Sr2MgAlN3 in P4_1, tetragonal
functional: r²SCAN
cell volume V (Z = 4): 417.5 Å³

AgTlSe2 in R-3m, rhombohedral
functional: r²SCAN
unit-cell volume (hexagonal axes): 280.3 Å³
number of atoms in the cell: 12
volume per atom: 23.36 Å³

CaCoRuSiGe in P4mm, tetragonal
functional: MACE-MPA-0 (machine-learned potential)
unit cell volume (20 atoms): 338.8 Å³

Cd2SeTe in R-3m
functional: GGA-PBEsol
unit cell volume (hexagonal axes): 296.2 Å³
number of formula units Z: 3
volume per atom: 24.68 Å³

double perovskite Ba2CoWO6
functional: SevenNet-l3i5 (machine-learned potential)
unit-cell volume (40 atoms): 558.6 Å³

BrCl in P3121
functional: r2SCAN+D4
volume of the unit cell: 182.3 Å³
number of formula units Z: 3
volume per atom: 30.39 Å³

NaLi2PtH3 in P4/mmm, tetragonal
functional: r²SCAN
unit cell volume: 76.72 Å³
number of atoms in the cell: 7

InAl3N2P2 in P3m1
functional: GGA-PBEsol
volume of the conventional unit cell (8 atoms): 128.1 Å³